Computed values

CoF3 (space group C2/c); r2SCAN+U; unit-cell volume 192.2 Å³; number of formula units Z 4; volume per atom 12.01 Å³
BaAu2BAs (space group I4mm); DFT (r2SCAN); volume of the conventional unit cell 238.1 Å³; number of atoms in the cell 10
Pd6Ge2Si (space group P-6); PET-MAD-S 1.6 (machine-learned potential); unit cell volume (Z = 1) 133.2 Å³
Ga2AlAs2Sb (space group P3m1); DFT-PBE; cell volume 154.4 Å³; number of formula units Z 1; volume per atom 25.74 Å³
pyrite FeS2 (space group Pa-3); AM05; unit cell volume (Z = 4) 151.6 Å³
WHfS3Se (space group P3m1); r2SCAN+D3(BJ); volume of the conventional unit cell (6 atoms) 122.8 Å³
Sr2HfPbO6 (space group Fm-3m); DFT (r2SCAN); conventional cell volume 578.2 Å³; number of atoms in the cell 40
TiCoGe (space group Pnma); DFT (r2SCAN); cell volume V (12 atoms) 164.4 Å³
Ba17Hf18N36 (space group P4mm); DFT (r2SCAN); unit cell volume 1289 Å³; number of atoms in the cell 71
SrSeS (space group Cc); DFT (r2SCAN); unit cell volume (12 atoms) 331.4 Å³
(N2O)(SO2F2)3 (space group P1); r2SCAN+rVV10; conventional cell volume (18 atoms) 252.2 Å³
WReS4 (space group P-6m2); rev-vdW-DF2; unit cell volume (Z = 1) 107.0 Å³
La2S3 (space group R-3c); DFT-PBEsol; conventional cell volume (hexagonal axes) 855.8 Å³; number of formula units Z 6
ZrTaSi2Te2 (space group Imma); HSE06+D3(BJ); cell volume 479.3 Å³; number of formula units Z 4
InGaAsBi (space group R3m); DFT-PBEsol; cell volume V (hexagonal axes, Z = 12) 1445 Å³
In2TeMoO8 (space group Cmmm); DFT (r2SCAN); unit-cell volume (24 atoms) 295.1 Å³
fcc nickel; DFT-PBEsol; cell volume V 41.53 Å³; number of atoms in the cell 4; volume per atom 10.38 Å³
Na4ZnAs2 (space group R-3m); PET-OMat-S (machine-learned potential); conventional cell volume (hexagonal axes, Z = 3) 575.9 Å³
NiAg4 (space group Immm); optPBE-vdW; unit cell volume (10 atoms) 165.7 Å³
Au2In2Sn (space group P3m1); DFT (r2SCAN); conventional cell volume (5 atoms) 122.5 Å³
Gd3GaO (space group Pm-3m); hybrid DFT (HSE06) (remark: not the ground state); unit-cell volume 109.1 Å³; number of formula units Z 1; volume per atom 21.83 Å³
L12 Ni3Pt (space group Pm-3m); DFT (r2SCAN); cell volume V 47.52 Å³; number of atoms in the cell 4
YSc7N8 (space group P2/m); revPBE; cell volume (16 atoms) 193.8 Å³
CuScS2 (space group P63/mmc); DFT (r2SCAN); unit-cell volume 173.9 Å³; number of formula units Z 2
LaYMo2B2N2 (space group P4mm); DFT-PBEsol; unit cell volume (8 atoms) 108.6 Å³
LiHg3 (space group P63/mmc); DFT-PBEsol; unit-cell volume (8 atoms) 161.7 Å³
TiMo5 (space group Cmmm); DFT-PBEsol; volume of the conventional unit cell (Z = 2) 183.2 Å³; volume per atom 15.27 Å³
Ca4MgSn3 (space group I4/mcm); DFT (r2SCAN); conventional cell volume (32 atoms) 913.6 Å³
MgNi2Pd9Te2 (space group C2/m); DFT (r2SCAN); unit cell volume (112 atoms) 1811 Å³; volume per atom 16.17 Å³
Al3InP2As2 (space group Pm); PET-OMat-S (machine-learned potential); volume of the conventional unit cell 187.6 Å³; number of atoms in the cell 8
Th3B2N3 (space group Cmmm); r2SCAN+rVV10; unit cell volume 230.2 Å³; number of formula units Z 2; volume per atom 14.39 Å³
HfTi2GeO8 (space group Cmmm); DFT (r2SCAN); unit-cell volume (24 atoms) 255.7 Å³